Computed values

We ran r2SCAN on Ce4PuS10 in I4/m and found that its separation of the two highest valence bands in the VBM spin channel is 0.06 eV.
We ran r2SCAN on ScMnRh2 in Fm-3m and found that its interband imaginary permittivity ε″ at 3 eV is 15 and its interband imaginary permittivity ε″ at 5 eV is 12.